Q: What does r2SCAN with spin–orbit coupling give for Rb4AsH in C2/c?
A: The valence spin splitting is 0.00 meV, the valence spin splitting coefficient α is 0.00 eV Å, the conduction spin splitting is 0.00 meV and the conduction spin splitting coefficient α is 0.00 eV Å.

Task: estimate the r2SCAN with spin–orbit coupling result for Sb2F7 in P2_1/m.
Answer: valence spin splitting 0.00 meV, valence spin splitting coefficient α 0.00 eV Å, conduction spin splitting 0.00 meV and conduction spin splitting coefficient α 0.00 eV Å

Task: estimate the r2SCAN with spin–orbit coupling result for RbRh5S8 in C2/m.
Answer: valence spin splitting 0.00 meV, valence spin splitting coefficient α 0.00 eV Å, conduction spin splitting 0.00 meV and conduction spin splitting coefficient α 0.00 eV Å

Task: estimate the r2SCAN with spin–orbit coupling result for Na3WO3N in Pmn2_1.
Answer: valence spin splitting 0.00 meV and conduction spin splitting 0.00 meV

Q: What does r2SCAN with spin–orbit coupling give for KLiThSe3 in Cmcm?
A: The valence spin splitting is 0.00 meV, the valence spin splitting coefficient α is 0.00 eV Å, the conduction spin splitting is 0.00 meV and the conduction spin splitting coefficient α is 0.00 eV Å.

Task: estimate the r2SCAN with spin–orbit coupling result for CsBiSnBr6 in P312.
Answer: valence spin splitting 41 meV and conduction spin splitting 300 meV

Task: estimate the r2SCAN with spin–orbit coupling result for La3SbO7 in Cmcm.
Answer: valence spin splitting 0.00 meV, valence spin splitting coefficient α 0.00 eV Å, conduction spin splitting 0.00 meV and conduction spin splitting coefficient α 0.00 eV Å

Q: What does r2SCAN with spin–orbit coupling give for InGeO3 in C2/c?
A: The valence spin splitting is 0.00 meV, the valence spin splitting coefficient α is 0.00 eV Å, the conduction spin splitting is 0.00 meV and the conduction spin splitting coefficient α is 0.00 eV Å.

Task: estimate the r2SCAN with spin–orbit coupling result for LiBiGe3Te5 in R3m.
Answer: valence spin splitting 160 meV, conduction spin splitting 0.00 meV and conduction spin splitting coefficient α 0.22 eV Å

Q: What does r2SCAN with spin–orbit coupling give for vacancy-ordered double perovskite cesium hexabromotellurate(IV)?
A: The valence spin splitting is 0.00 meV, the valence spin splitting coefficient α is 0.00 eV Å, the conduction spin splitting is 0.00 meV and the conduction spin splitting coefficient α is 0.00 eV Å.

Task: estimate the r2SCAN with spin–orbit coupling result for Cs2PoBr2Cl4 in I4/mmm.
Answer: valence spin splitting 0.00 meV, valence spin splitting coefficient α 0.00 eV Å, conduction spin splitting 0.00 meV and conduction spin splitting coefficient α 0.00 eV Å

Task: estimate the r2SCAN with spin–orbit coupling result for trilead tetraoxide in Pbam.
Answer: valence spin splitting 0.00 meV, valence spin splitting coefficient α 0.00 eV Å, conduction spin splitting 0.00 meV and conduction spin splitting coefficient α 0.00 eV Å